First-principles data

Q: What does MACE-MPA-0 (machine-learned potential) give for ordered In0.5Ga0.5N (P-6m2, No. 187)?
A: The cell volume is 54.25 Å³ and the number of atoms in the cell is 4.

Q: What does GGA-PBE give for Li3Al (P6_3/mmc, No. 194)?
A: The cell volume (Z = 2) is 137.2 Å³.

Task: estimate the r2SCAN+U result for AgNiF3 (Pnma).
Answer: cell volume (Z = 4) 243.0 Å³

Q: What does r²SCAN give for Si2BON3 (P2_1/m, No. 11)?
A: The cell volume (14 atoms) is 146.7 Å³.

Task: estimate the r2SCAN+D4 result for GeAsSe (Pnna, No. 52).
Answer: cell volume 622.8 Å³ and number of atoms in the cell 24

Task: estimate the GFN1-xTB (tight binding) result for In2GaP3 (P-4m2).
Answer: cell volume (12 atoms) 298.2 Å³

Q: What does r2SCAN+rVV10 give for Co2Te3Se (C2/m)?
A: The cell volume is 512.4 Å³, the number of formula units Z is 4 and the volume per atom is 21.35 Å³.

Task: estimate the r²SCAN result for YCo2P2 (I4/mmm, No. 139).
Answer: cell volume (10 atoms) 137.5 Å³